Q: What does r²SCAN with HSE06 band edges give for V$_{O}$ in Li$_3$Zn$_2$SbO$_6$ in #12 (4i Wyckoff site with reduced coordinates (0.26, 0, 0.73)) (remark: further charges may be stable)?
A: The zero phonon line (electron capture at charge +2) is 2.30 eV, the relaxation energy (electron capture at charge +2) is 1.52 eV, the mean phonon energy (electron capture at charge +2) is 48 meV, the lower bound on the Huang Rhys factor (electron capture at charge +2) is 31.5, the classical barrier to nonradiative capture (electron capture at charge +2) is 0.10 eV and the emission peak if radiative (electron capture at charge +2) is 0.77 eV.

Task: estimate the r2SCAN result for Hf2Si on AlGaN2(10-10).
Answer: interface energy -0.03 J/m²